When Sr2Ga3 (Immm, no. 71) is calculated with r²SCAN, the average volume per atom is 26.1 Å³ per atom.
We ran r2SCAN+U on MgMnSiO5 (P-1, no. 2) and found that its ΔE_hull is 62 meV/atom and its mass density is 3.94 g/cm3.
When TiNi12Sn3 (P4/mmm, no. 123) is calculated with r²SCAN, the bare conduction-electron plasma energy Ep is 2.04 eV, the minimum Drude plasma frequency over polarization directions is 1.79 eV, the lowest-energy plasmon is 16.12 eV, the plasmonic figure of merit −ε′/ε″ at 633 nm is 0.50, the solar absorptivity of the opaque material is 35 % and the daylight transmission at 10 nm thickness is 23 %.
When the (010) surface of RuIrCo4 (Amm2) (5.2 Å film) is calculated with GGA-PBEsol, the net magnetization is 1.22 μB per atom.
We ran HSE on ThPu2N4 (Cmcm, no. 63) and found that its calculated energy gap for one spin direction is 1.82 eV.
When orthorhombic palladium monosilicide is calculated with r²SCAN, the E_f is -0.52 eV/atom. In experiments on it, the formation enthalpy is -57.8 kJ/mol.
When PrInSe2 (Amm2, no. 38) is calculated with PBEsol+SOC, the D(E) averaged from about 0.2 eV below to about 0.2 eV above EF is 1.977 states/eV per atom, the largest atomic spin magnetic moment is 1.968 Bohr magnetons and the maximum absolute local orbital moment is 1.685 Bohr magnetons.
When Mg3Ag4Al2 (C2/m, no. 12) is calculated with r²SCAN, the resistivity–mean free path product along the worst axis is 15.2 ×10⁻¹⁶ Ω m².